When monoclinic InGa<sub>2</sub>AlSb<sub>4</sub> (#8) is calculated with DD-r2SCANH, the calculated band-gap energy is 0.89 eV.

When orthorhombic Be<sub>4</sub>NiO<sub>5</sub> (#36) is calculated with r2SCAN+U, the compression modulus is 218 GPa.

When monoclinic Hg<sub>2</sub>SiTe<sub>4</sub> (#5) is calculated with HSE06, the calculated band-gap energy is 1.23 eV.

We ran r2SCAN on monoclinic RhAg<sub>2</sub>Ga<sub>8</sub> (#12) and found that its C<sub>abs</sub>/V of a small sphere in water (400–700 nm) is 9.7 μm²/μm³ and its C<sub>abs</sub>/V of a small sphere in water (700–1350 nm) is 3.0 μm²/μm³.

We ran r2SCAN+U on monoclinic Na<sub>3</sub>Co(AsO<sub>4</sub>)(CO<sub>3</sub>) (#4) and found that its m<sub>e</sub>* (8° from a*) is 37 m₀.

When monoclinic C<sub>4</sub>H<sub>5</sub>N<sub>2</sub>O<sub>3</sub>P (#14) (external pressure of 2 GPa) is calculated with LDA (remark: doubtful), the directionally averaged hole effective mass (harmonic mean) is 2.486 m₀.

We ran PBEsol on Ta3Ti3WCo5 (Imm2) and found that its formation energy is -0.22 eV per atom.

When LiTa3O8 (Pmma) is calculated with r2SCAN, the m<sub>e</sub>* (DOS) is 1.5 m₀, the effective conduction band density of states (300 K) is 4.8e+19 cm⁻³, the CB1–CB2 separation is 0.00 eV, the effective mass of a hole (m*<sub>h</sub>) is 4.5 m₀, the density of states effective mass of holes is 5.6 m₀ and the VB effective density of states at 300 K is 3.3e+20 cm⁻³.

We ran r2SCAN on ThCr2Si2-type SrCo2Si2 (I4/mmm) (+0.5% biaxial strain in the (001) plane) and found that its relative change in the (001) interplanar spacing is -0.691 %.

We ran PBEsol on triclinic Li<sub>2</sub>CdSiTe<sub>4</sub> (#1) and found that its volume is 29.3 Å3/atom.

We ran r2SCAN shifted to the HSE06 gap on triclinic CaTiS<sub>3</sub> (#1) and found that its calculated optical absorption onset relative to E<sub>g</sub> is 0.11 eV, its photon energy hν at the 10 per micron onset of direct absorption is 2.10 eV, its direct absorption coefficient at 589 nm is 10 per μm and its ideal solar conversion efficiency of a 0.5 micron thick PV cell without phonon-assisted absorption is 24.4 %.

When the pyrite-type PtAs<sub>2</sub>(100) surface (As-terminated, with Pt beneath, from the bulk band edges) is calculated with HSE06, the E<sub>vac</sub> − E<sub>CBM</sub> is 4.89 eV.